DFT results

Formula & Space group & Method & Remark & Net moment [μB/formula unit] \\
\hline
orthorhombic BaPd$_2$Al$_5$ & Immm, orthorhombic & DFT (r2SCAN) & - & 0.00 \\
tetragonal K$_4$MnAsCl$_3$ & P4/nmm, tetragonal & DFT-PBE & - & 0.00 \\
orthorhombic IrCo$_2$PtSi$_4$ & Pmmm, orthorhombic & MVS & another spin order may be lower & 1.80 \\
hexagonal Sc$_2$ZnN & P6$_3$/mmc, hexagonal & r²SCAN+rVV10 & - & 0.00 \\